First-principles data

DFT-PBEsol run on ScTiCo4 [F-43m] finished: lowest optical phonon frequency at Γ (imaginary shown as negative) = 107.0 cm-1
rev-vdW-DF2 run on Pt2S2SeTe [P3m1] finished: lowest optical phonon frequency at Γ (imaginary shown as negative) = 35.06 cm-1
DFT-PBEsol run on RbK2ScCl6 [R-3], under uniaxial strain of +1% in the [11-20] direction finished: lowest optical phonon frequency at Γ (imaginary shown as negative) = 56.78 cm-1, direction-averaged optical dielectric constant = 2.603, long-wavelength index of refraction (isotropic average) = 1.613
DFT-PBEsol run on chalcopyrite ZnSiSb2, (100) in-plane biaxial strain of +0.5% finished: lowest optical phonon frequency at Γ (imaginary shown as negative) = 53.20 cm-1
PET-OMat-S+D3(BJ) (machine-learned potential) run on ordered Zr0.5Ti0.5S3 [Pm], under +3.6% shear between [010] and [001] finished: lowest optical phonon frequency at Γ (imaginary shown as negative) = 72.22 cm-1
DFT-PBEsol run on TaRu2 [Cmmm] finished: lowest optical phonon frequency at Γ (imaginary shown as negative) = 98.09 cm-1
DFT-PBEsol run on PdAu4Ag4 [I4/mmm] finished: lowest optical phonon frequency at Γ (imaginary shown as negative) = 80.06 cm-1